compound & symmetry & theory & result \\
\hline
Ti$_{2}$RuMo & P4/mmm & DFT (LDA) & E$_{f}$ -0.4 eV atom⁻¹ \\
TbTaC2 & R-3m & DFT (r2SCAN) & volume 13 Å³ per atom \\